1. neodymium gallium borate (NdGa₃(BO₃)₄) [R32, #155]: DFT (r2SCAN) maximum squared thickness-shear coupling factor 13.3 %, highest transverse thin-film piezoelectric coefficient e31,f 1.72 C m⁻², largest energy harvesting figure of merit e31,f²/ε 29.6 GPa
2. Zr₂CuGa₃ [P6₃/mmc, #194]: DFT (r2SCAN) DOS at EF 0.49 per eV per atom
3. KLi₂Tl₃I₆ [C2/m, #12]: r²SCAN+rVV10 hull distance 41 meV atom⁻¹, atomisation energy per atom 2.72 eV/atom, calculated density 5.36 g/cc, spin-orbit-corrected formation energy per atom -1.010 eV/atom
4. K₂HgSnPo₄ [I4̄2m, #121]: hybrid DFT (HSE06) computed band-gap energy 0.45 eV
5. ZrCr₂ [Cmcm, #63], (001) slab, terminated by 3 Cr, with Zr beneath: DFT (r2SCAN) vacuum work function 4.29 eV
6. Cs₂CdFe₃F₁₂ [C2/m, #12]: r²SCAN+U shifted to the HSE06 gap computed E_onset − Eg 0.00 eV, direct absorption onset at α = 10 μm⁻¹ 5.75 eV, direct optical absorption coefficient α at λ = 589 nm 0.00 per μm, photovoltaic efficiency limit of a 0.5 μm film from direct optical transitions 5.3 %
7. Y₂Pt₆Al, (001) slab, ≈12-Å-thick layer with the outermost Pt substituted by Au, indices in the ordered crystal's lattice basis: AM05 vacuum work function 4.23 eV
8. C₂₀H₂₂Cl₂N₂O₆PdS₂ [P1̄, #2]: r²SCAN+rVV10 hull distance 374 meV atom⁻¹, atomisation energy per atom 4.62 eV/atom, calculated density 1.83 g/cc
9. In₃AlSb₄ [I4̄2m, #121], point defect V_{In}, 2a position (0, 0, 0), optimal growth conditions for forming this defect: r²SCAN+rVV10 with HSE06 band edges E_form (EF at midgap) 2.38 eV
10. Ba3ThF10 [Cmcm]: r²SCAN+SOC energy separation of the spin-split valence bands 0.00 meV, coefficient α of the SOC-induced valence-band spin splitting 0.00 eV Å, conduction band spin-splitting energy 0.00 meV, SOC-induced spin-splitting parameter α (conduction band) 0.00 eV Å
11. Y₂VAsO₈ [I4̄m2, #119]: DFT (PBEsol) mean atomic volume 13.1 Å³/atom
12. Sr₂Ge₄Sb₃As [Cm, #8]: vdW-DF3-opt1 computed band-gap energy 0.15 eV
13. Pd3ZnSb8 [R-3]: DFT (r2SCAN) L* value 83, a* value -1, b* -2, C* 2
14. Hf₃S₂Se₃Te [P3m1, #156]: hybrid DFT (HSE06) computed band-gap energy 0.00 eV
15. layered perovskite rubidium lanthanum tantalate: DFT (r2SCAN) wavenumber of the most intense infrared band 204 1/cm, band strength A of the most intense IR absorption 4111 km/mol, total infrared absorption intensity 11890 km/mol, wavenumber of the highest-lying longitudinal polar phonon 923 1/cm
16. ScCo₂BC [Cmcm, #63]: DFT (r2SCAN) C_abs/V of a small sphere in water (400–700 nm) 14 μm²/μm³, C_abs/V of a small sphere in water (700–1350 nm) 4.9 μm²/μm³